Calculated properties

tetragonal Cs2PtO2 (I4/mmm) was studied in r2SCAN + spin-orbit coupling, where its orbital moment μL of Pt for spins parallel to the c axis equals 0.081 μB and its μ_orb of O (spins ∥ b) equals 0.017 μB. C10H10CuN2O4 (P-1) was studied in r2SCAN + spin-orbit coupling, where its orbital moment of Cu with magnetisation in the [1 0.39 0.59] direction equals 0.025 μB and its orbital moment of Cu with magnetisation in the [−0.51 1 0.15] direction equals 0.025 μB. Within r2SCAN + spin-orbit coupling, tetragonal Fe2CoPtN (P4/mmm) is found to have a μ_orb of Pt (spins ∥ a) of 0.127 μB and a μ_orb of N (spins ∥ a) of 0.003 μB. TiTaMoCo (P4mm) was studied in r2SCAN + spin-orbit coupling, where its orbital moment μL of Mo for spins parallel to the c axis equals 0.006 μB and its orbital moment μL of Co for spins parallel to the c axis equals 0.068 μB. Within r2SCAN + spin-orbit coupling, orthorhombic manganese tetraboride (Immm) is found to have a μ_orb of Mn (spins ∥ a) of 0.000 μB and an orbital moment μL of Mn for spins parallel to the c axis of -0.009 μB. Y2Co2Cu (C2/c) was studied in r2SCAN + spin-orbit coupling, where its μ_orb of Y (spins ∥ b) equals 0.000 μB and its μ_orb of Co (spins ∥ b) equals 0.061 μB. cubic CrPS (P213) was studied in r2SCAN + spin-orbit coupling, where its μ_orb of Cr (spins ∥ a) equals -0.016 μB. Within r2SCAN + spin-orbit coupling, cubic VCrMn2 (Fm-3m) is found to have a μ_orb of V (spins ∥ a) of -0.020 μB, a μ_orb of Cr (spins ∥ a) of -0.018 μB and a μ_orb of Mn (spins ∥ a) of 0.003 μB.